Simulation summary

Q: What does r²SCAN give for Sc3V6C8 (R-3c, #167)?
A: The cell volume (hexagonal axes, Z = 6) is 1115 Å³.

Task: estimate the PET-MAD-S 1.6 (machine-learned potential) result for B1 AgBr.
Answer: cell volume 194.6 Å³ and number of atoms in the cell 8

Task: estimate the MACE-MPA-0 (machine-learned potential) result for Ca2Ta2O7 (C2/m, #12).
Answer: cell volume 362.8 Å³ and number of atoms in the cell 22

Task: estimate the PET-MAD-S 1.6 (machine-learned potential) result for AuSbS2 (P-1, #2).
Answer: cell volume (8 atoms) 218.1 Å³ and volume per atom 27.27 Å³

Q: What does GGA-PBEsol give for CuCrO2 (Cmcm, #63)?
A: The cell volume is 167.3 Å³ and the number of formula units Z is 4.

Task: estimate the GGA-PBEsol result for Ta6W5Al (Immm, #71).
Answer: cell volume 396.7 Å³, number of atoms in the cell 24 and volume per atom 16.53 Å³

Task: estimate the PBE+D3(BJ) result for AlB7As8 (Imm2, #44).
Answer: cell volume 588.2 Å³ and number of formula units Z 2

Task: estimate the GFN1-xTB (tight binding) result for GaAl4As4P (I-4m2, #119).
Answer: cell volume (20 atoms) 439.8 Å³ and volume per atom 21.99 Å³